First-principles data

CrO₄U (P2₁/c) | HSE06 hybrid DFT (remark: another spin order may be lower) | total magnetic moment per formula unit: 4.00 μ_B